Computed values

r2SCAN run on baddeleyite-type HfO2, complex formed by barium incorporated on the hafnium sublattice and niobium incorporated on the hafnium sublattice finished: trap level Et − Ev (−2/−1) = 3.59 eV, trap level Et − Ev (−3/−2) = 4.27 eV
r²SCAN+rVV10 with HSE06 band edges run on BiCuS2 (space group Pnma), magnesium incorporated on the copper sublattice (remark: further charges may be stable) finished: trap level Et − Ev (0/+1) = 1.12 eV, trap depth Ec − Et (0/+1) = 0.18 eV
HSE06 run on amorphous HfAl2O5, Ti on Al's site, mean over sites (remark: this method failed its lab check; a learned potential made the glass) finished: trap level Et − Ev (0/+1) = 3.58 eV, trap depth Ec − Et (0/+1) = 2.16 eV, trap level Et − Ev (−1/0) = 5.17 eV, trap depth Ec − Et (−1/0) = 0.56 eV
HSE06 run on BiSnSbO6 (space group P312), aluminum incorporated on the tin sublattice (remark: further charges may be stable) finished: trap level Et − Ev (−1/0) = 0.02 eV, trap depth Ec − Et (−1/0) = 3.43 eV
HSE06 run on HfGe2O6 (space group C2/c), Cl on O's site, site 8f at 0.13 0.49 0.95 finished: trap level Et − Ev (−1/+1) = 4.15 eV, trap depth Ec − Et (−1/+1) = 1.81 eV
r²SCAN with HSE06 band edges run on Li3BN2 (space group P2_1/c), boron monovacancy (remark: further charges may be stable) finished: trap level Et − Ev (−1/0) = 2.92 eV, trap depth Ec − Et (−1/0) = 1.79 eV, trap level Et − Ev (−3/−1) = 3.25 eV, trap depth Ec − Et (−3/−1) = 1.46 eV
r²SCAN with HSE06 band edges run on SiO2 (space group I-42d), B on Si's site (remark: further charges may be stable) finished: trap level Et − Ev (−1/0) = 3.38 eV, trap depth Ec − Et (−1/0) = 4.33 eV
r²SCAN+rVV10 with HSE06 band edges run on WSeS (space group P-3m1), sulfur monovacancy finished: trap level Et − Ev (−1/0) = 1.17 eV, trap depth Ec − Et (−1/0) = 0.22 eV
HSE06 run on AlICl6 (space group P2_1), titanium incorporated on the aluminum sublattice finished: trap level Et − Ev (−1/+1) = 1.61 eV, trap depth Ec − Et (−1/+1) = 1.81 eV
HSE06 run on alpha-Al2O3 (space group R-3c), F on O's site next to a vacancy of Al finished: trap level Et − Ev (−1/0) = 1.55 eV, trap depth Ec − Et (−1/0) = 6.55 eV, trap level Et − Ev (−2/−1) = 1.76 eV, trap depth Ec − Et (−2/−1) = 6.34 eV
r²SCAN with HSE06 band edges run on Cd5OS4 (space group I-4m2), N on S's site, site 4f at 0 0.5 0.66 finished: trap level Et − Ev (−1/0) = 0.81 eV, trap depth Ec − Et (−1/0) = 0.93 eV
DD-RSH-CAM run on CdZn4Te4Se (space group Imm2), aluminum incorporated on the zinc sublattice, Wyck. 4d, x/a = 0, y/b = 0.4, z/c = 0.03 finished: trap level Et − Ev (0/+1) = 2.47 eV, trap depth Ec − Et (0/+1) = 0.02 eV
r²SCAN+rVV10 with HSE06 band edges run on ordered Mg0.75Cd0.25Te (space group P-43m), nickel incorporated on the magnesium sublattice finished: trap level Et − Ev (0/+1) = 0.36 eV, trap depth Ec − Et (0/+1) = 2.39 eV, trap level Et − Ev (−1/0) = 1.82 eV, trap depth Ec − Et (−1/0) = 0.94 eV
HSE06 run on Li4SrP2 (space group R-3m), magnesium incorporated on the lithium sublattice, Wyckoff 6c, x = 0, y = 0, z = 0.14 finished: trap level Et − Ev (0/+1) = 1.62 eV, trap depth Ec − Et (0/+1) = 0.03 eV
HSE06 run on amorphous ZnSnO3, germanium incorporated on the zinc site, mean of the individual site values (remark: this method failed its lab check; a learned potential made the glass; often metastable) finished: trap level Et − Ev (0/+2) = 2.69 eV, trap depth Ec − Et (0/+2) = -0.18 eV
r²SCAN with HSE06 band edges run on BeTe (space group F-43m), copper incorporated on the beryllium sublattice finished: trap level Et − Ev (−1/0) = 0.48 eV, trap depth Ec − Et (−1/0) = 2.22 eV